{"compound": "tetragonal Al₂GeTe", "space_group": "I-42d, #122", "method": "HSE06", "electronic permittivity": 9.88, "lowest optical vibration at Γ [cm⁻¹]": 76, "highest vibration at Γ, with the longitudinal shift [cm⁻¹]": 403}
{"compound": "orthorhombic NdMg₅Ni(131)", "space_group": "Cmcm, #63", "system": "treated as non-magnetic", "method": "PBEsol", "surface energy [J/m²]": 0.9}